{"formula": "GaMg2AgS4", "sg": "I-42m", "xc": "r2SCAN", "remark": "signs depend on the cell's orientation", "electro-optical coefficient r63 [pm/V]": 1.28, "electro-optical coefficient r41 [pm/V]": 0.90}
{"formula": "Nb3LaSr3O12", "sg": "R3", "xc": "r2SCAN", "remark": "signs depend on the cell's orientation", "electro-optical coefficient r11 [pm/V]": -4.99, "electro-optical coefficient r33 [pm/V]": 3.27, "electro-optical coefficient r51 [pm/V]": 3.18, "electro-optical coefficient r22 [pm/V]": 1.40, "electro-optical coefficient r13 [pm/V]": 1.25, "electro-optical coefficient r41 [pm/V]": -1.14}
{"formula": "B8O", "sg": "Cm", "xc": "r2SCAN", "remark": "signs depend on the cell's orientation", "electro-optical coefficient r21 [pm/V]": 0.22, "electro-optical coefficient r11 [pm/V]": -0.09, "electro-optical coefficient r51 [pm/V]": 0.01, "electro-optical coefficient r13 [pm/V]": -0.01}
{"formula": "BaAg2GeSe2S2", "sg": "C2", "xc": "r2SCAN and r2SCAN+rVV10", "remark": "signs depend on the cell's orientation", "electro-optical coefficient r12 [pm/V]": 4.15, "electro-optical coefficient r32 [pm/V]": -3.62, "electro-optical coefficient r43 [pm/V]": -3.53, "electro-optical coefficient r61 [pm/V]": 3.03, "electro-optical coefficient r22 [pm/V]": -1.41, "electro-optical coefficient r63 [pm/V]": -0.96}
{"formula": "gamma-calcium metaphosphate", "sg": "Cc", "xc": "r2SCAN", "remark": "signs depend on the cell's orientation", "electro-optical coefficient r13 [pm/V]": -0.11, "electro-optical coefficient r62 [pm/V]": -0.10, "electro-optical coefficient r33 [pm/V]": 0.07, "electro-optical coefficient r31 [pm/V]": 0.05}
{"formula": "KLiSO4 (lithium potassium sulphate)", "sg": "P31c", "xc": "r2SCAN", "remark": "signs depend on the cell's orientation", "electro-optical coefficient r33 [pm/V]": -1.35, "electro-optical coefficient r51 [pm/V]": 0.58, "electro-optical coefficient r13 [pm/V]": 0.54, "electro-optical coefficient r11 [pm/V]": -0.43}
{"formula": "B3AsO6", "sg": "C2", "xc": "r2SCAN", "remark": "signs depend on the cell's orientation", "electro-optical coefficient r43 [pm/V]": -7.71, "electro-optical coefficient r63 [pm/V]": 5.82, "electro-optical coefficient r41 [pm/V]": 5.06, "electro-optical coefficient r61 [pm/V]": -4.66, "electro-optical coefficient r32 [pm/V]": -1.28, "electro-optical coefficient r12 [pm/V]": -0.89}
{"formula": "Be2TeS", "sg": "I-42d", "xc": "r2SCAN", "remark": "signs depend on the cell's orientation", "electro-optical coefficient r63 [pm/V]": -0.43}
{"formula": "Al4BaSe7", "sg": "Pc", "xc": "r2SCAN and r2SCAN+rVV10", "remark": "signs depend on the cell's orientation", "electro-optical coefficient r33 [pm/V]": -3.47, "electro-optical coefficient r53 [pm/V]": -1.82, "electro-optical coefficient r13 [pm/V]": 1.74, "electro-optical coefficient r42 [pm/V]": 1.61, "electro-optical coefficient r51 [pm/V]": 1.55, "electro-optical coefficient r23 [pm/V]": 1.44}
{"formula": "RhBiS", "sg": "P2_13", "xc": "r2SCAN", "remark": "signs depend on the cell's orientation", "electro-optical coefficient r41 [pm/V]": 1.57}
{"formula": "Y5La3O12", "sg": "P1", "xc": "r2SCAN", "remark": "signs depend on the cell's orientation", "electro-optical coefficient r62 [pm/V]": -0.11, "electro-optical coefficient r41 [pm/V]": -0.11, "electro-optical coefficient r33 [pm/V]": 0.10, "electro-optical coefficient r23 [pm/V]": -0.06, "electro-optical coefficient r42 [pm/V]": 0.03, "electro-optical coefficient r31 [pm/V]": -0.02}
{"formula": "TiZr2Pb3O9", "sg": "Cm", "xc": "r2SCAN", "remark": "signs depend on the cell's orientation", "electro-optical coefficient r13 [pm/V]": 2.57, "electro-optical coefficient r51 [pm/V]": 1.59, "electro-optical coefficient r62 [pm/V]": 1.56, "electro-optical coefficient r21 [pm/V]": 0.71}
{"formula": "tetragonal sodium tetrathiophosphate", "xc": "r2SCAN", "remark": "signs depend on the cell's orientation", "electro-optical coefficient r63 [pm/V]": 2.56, "electro-optical coefficient r41 [pm/V]": 2.05}
{"formula": "CaGeTe2", "sg": "Pm", "xc": "r2SCAN and r2SCAN+rVV10", "remark": "signs depend on the cell's orientation", "electro-optical coefficient r42 [pm/V]": 2.75, "electro-optical coefficient r23 [pm/V]": -1.38, "electro-optical coefficient r53 [pm/V]": -0.65, "electro-optical coefficient r51 [pm/V]": -0.32}
{"formula": "In2Na2SiS6", "sg": "Cc", "xc": "r2SCAN", "remark": "signs depend on the cell's orientation", "electro-optical coefficient r11 [pm/V]": -1.65, "electro-optical coefficient r53 [pm/V]": 1.15, "electro-optical coefficient r31 [pm/V]": 1.03, "electro-optical coefficient r51 [pm/V]": -0.96, "electro-optical coefficient r23 [pm/V]": -0.95, "electro-optical coefficient r33 [pm/V]": 0.88}
{"formula": "Cs3B6H12S4Br", "sg": "P6_3mc", "xc": "r2SCAN", "remark": "signs depend on the cell's orientation", "electro-optical coefficient r33 [pm/V]": 0.46, "electro-optical coefficient r13 [pm/V]": -0.25, "electro-optical coefficient r51 [pm/V]": -0.11}
{"formula": "gamma-Cu3SbS3", "xc": "r2SCAN", "remark": "signs depend on the cell's orientation", "electro-optical coefficient r41 [pm/V]": 1.09, "electro-optical coefficient r63 [pm/V]": 0.97, "electro-optical coefficient r52 [pm/V]": 0.60}
{"formula": "ScY3O6", "sg": "Cmc2_1", "xc": "r2SCAN", "remark": "signs depend on the cell's orientation", "electro-optical coefficient r33 [pm/V]": 4.45, "electro-optical coefficient r13 [pm/V]": -2.85, "electro-optical coefficient r51 [pm/V]": -1.30, "electro-optical coefficient r42 [pm/V]": -0.91, "electro-optical coefficient r23 [pm/V]": -0.89}
{"formula": "Al2InSb3", "sg": "Cc", "xc": "r2SCAN and r2SCAN+rVV10", "remark": "signs depend on the cell's orientation", "electro-optical coefficient r33 [pm/V]": -3.35, "electro-optical coefficient r21 [pm/V]": -2.35, "electro-optical coefficient r62 [pm/V]": -2.29, "electro-optical coefficient r11 [pm/V]": 2.20, "electro-optical coefficient r23 [pm/V]": 1.64, "electro-optical coefficient r42 [pm/V]": 1.60}
{"formula": "ZnBaOTe", "sg": "P6_3mc", "xc": "r2SCAN and r2SCAN+rVV10", "remark": "signs depend on the cell's orientation", "electro-optical coefficient r33 [pm/V]": -5.09, "electro-optical coefficient r13 [pm/V]": 0.14, "electro-optical coefficient r51 [pm/V]": 0.10}
{"formula": "TaCu3Te3Se", "sg": "R3m", "xc": "r2SCAN and r2SCAN+rVV10", "remark": "signs depend on the cell's orientation", "electro-optical coefficient r22 [pm/V]": -1.37, "electro-optical coefficient r33 [pm/V]": 0.54, "electro-optical coefficient r51 [pm/V]": -0.36, "electro-optical coefficient r13 [pm/V]": -0.11}
{"formula": "gamma-lithium metaborate", "xc": "r2SCAN", "remark": "signs depend on the cell's orientation", "electro-optical coefficient r63 [pm/V]": 1.03, "electro-optical coefficient r41 [pm/V]": 0.09}
{"formula": "NbBiCa2O6", "sg": "Cmc2_1", "xc": "r2SCAN", "remark": "signs depend on the cell's orientation", "electro-optical coefficient r23 [pm/V]": 2.14, "electro-optical coefficient r13 [pm/V]": 1.67, "electro-optical coefficient r33 [pm/V]": -1.47, "electro-optical coefficient r42 [pm/V]": 0.94, "electro-optical coefficient r51 [pm/V]": 0.29}
{"formula": "BaSeS2", "sg": "P-421m", "xc": "r2SCAN and r2SCAN+rVV10", "remark": "signs depend on the cell's orientation", "electro-optical coefficient r63 [pm/V]": 0.94, "electro-optical coefficient r41 [pm/V]": 0.63}